compound, system, method, remark, result
zinc blende GaAs, "diffusion of interstitial beryllium, +2 charge state", r2SCAN, -, migration barrier (in all three dimensions) 0.73 eV
LaAlO3, "F migration by the interstitial mechanism, rhombohedral, charge +1", HSE06, "r2SCAN's barrier changed by +0.34 eV from the smaller supercell to the larger, so it may not be converged in the cell's size; At the highest saddle the closed shell isn't the lowest electronic state; r2SCAN's value in the smaller cell, where this and the later corrections are taken, differs from the larger cell's by 0.42 eV; In earlier runs, with structures that HSE06 relaxed itself, its barrier was 2.61 eV, so r2SCAN's may not suit this or the later methods; this method missed its lab check", migration barrier (within the (0 0 1) plane) 3.12 eV
zinc blende BAs, "zinc–vacancy pair moving on the boron sublattice, -4 charge state", r2SCAN, "The guest and the vacancy have formal charges of one sign, so they may repel, and be kept together only by the definition; In r2SCAN a form with the empty site further from the guest, or the host further rearranged, lies up to 0.2 eV below the lowest compact form; The r2SCAN search in 216 sites also met a path whose top is at only about 3.1 eV", migration barrier (in all three dimensions) 3.75 eV; top of the highest hop in which the guest moves 1.47 eV
rock salt NaF, "fluorine vacancy migration, +1 charge state", HSE06, -, "migration barrier (one hop, over the shortest distance, 3.25 Å) 0.82 eV"
wurtzite ZnO, "diffusion of interstitial boron, +3 charge state", RPA+ on r²SCAN's orbitals, this method missed its lab check, migration barrier (within the (0 0 1) plane) 1.21 eV
bixbyite Y2O3, "diffusion of interstitial germanium, +4 charge state", r2SCAN, -, migration barrier (in all three dimensions) 1.98 eV